r²SCAN predicts that Zr6RhGa2 [P-62m] has a formation energy from the elements of -0.54 eV atom⁻¹. HSE06 predicts that Cs₂RbIr₃S₆ [Cm, #8] has a formation energy from the elements of -0.81 eV atom⁻¹. MS2 predicts that KCl (muriate of potash) has a formation energy from the elements of -2.10 eV atom⁻¹. In experiments on it, the formation enthalpy is -436.75 kJ/mol (298.15 K). r2SCANh gives corundum-type chromium sesquioxide a formation energy from the elements of -2.52 eV atom⁻¹. When it is measured, the formation enthalpy is -1128.4 kJ/mol (hexagonal, 298 K). LDA predicts that Hf₇Si [I4/mmm, #139] has a formation energy from the elements of -0.04 eV atom⁻¹. r²SCAN gives Hf₂CGe [R3m, #160] a formation energy from the elements of -0.88 eV atom⁻¹. r²SCAN gives HgSbP [I2₁2₁2₁, #24] a formation energy from the elements of 0.08 eV atom⁻¹. r²SCAN predicts that RuBiSb [P2₁/c, #14] has a formation energy from the elements of -0.10 eV atom⁻¹.